DFT results

When Li substituting for Ag (site 1 of 3) in Sr2Ag4SnGe3 [C222] (1 in 12) is calculated with r²SCAN, the electronic density of states near the Fermi level (within about 0.4 eV) is 0.404 states/eV per atom.
We ran r²SCAN on ordered W<sub>0.25</sub>Mo<sub>0.75</sub>P<sub>1.5</sub>Sb<sub>0.25</sub>As<sub>0.25</sub> [Cm] and found that its electronic density of states near the Fermi level (within about 0.4 eV) is 0.194 states/eV per atom, its arithmetic mean of the Voigt and Reuss shear moduli is 120.2 GPa, its VRH-averaged elastic modulus E is 291.6 GPa, its E<sub>mix</sub> (ref. WMo<sub>3</sub>P<sub>6</sub>As<sub>2</sub> and WMo<sub>3</sub>P<sub>6</sub>Sb<sub>2</sub>, both Cm) is 2.717 meV per atom, its Poisson's ratio (Hill) is 0.212 and its longitudinal wave velocity of the polycrystalline aggregate is 6.646 km/s.
When the neutral platinum vacancy (V<sub>Pt</sub>) in PtPd<sub>4</sub>Cu<sub>3</sub> [Pmma] (32-atom cell) is calculated with r2SCAN+SOC, the electronic density of states near the Fermi level (within about 0.4 eV) is 0.876 states/eV per atom.
We ran HSE on Ru<sub>3</sub>CoCu<sub>6</sub>Al<sub>2</sub> [Cm] (+4.5% uniaxial strain along [010], other dimensions held) and found that its electronic density of states near the Fermi level (within about 0.4 eV) is 0.351 states/eV per atom, its spin polarisation near the Fermi level is -20.16 % and its largest on-site spin moment is 2.260 μ_B.